Simulation summary

Task: estimate the r2SCAN+rVV10 result for Cs3NaAg2P2 (space group Pm).
Answer: valence-band separation Ev1 − Ev2 0.17 eV

Q: What does r2SCAN+rVV10 give for Rb3Br2Cl (space group Immm)?
A: The valence-band separation Ev1 − Ev2 is 0.00 eV.

Task: estimate the r2SCAN meta-GGA result for RbK2SbF6 (space group R3).
Answer: valence-band separation Ev1 − Ev2 2.05 eV

Q: What does r2SCAN meta-GGA give for Ba3Ga2Ge4O14 (space group P321)?
A: The valence-band separation Ev1 − Ev2 is 0.00 eV.

Q: What does r2SCAN+rVV10 give for CuInBr4 (space group P-42c)?
A: The valence-band separation Ev1 − Ev2 is 0.00 eV.

Task: estimate the r2SCAN meta-GGA result for K4Al2Nb11O20F (space group I4/mmm).
Answer: valence-band separation Ev1 − Ev2 0.00 eV

Task: estimate the r2SCAN meta-GGA result for Li2CaMgCl6 (space group R3).
Answer: valence-band separation Ev1 − Ev2 0.00 eV

Task: estimate the r2SCAN meta-GGA result for BaAg2Hg2O4 (space group P4/nbm).
Answer: valence-band separation Ev1 − Ev2 0.30 eV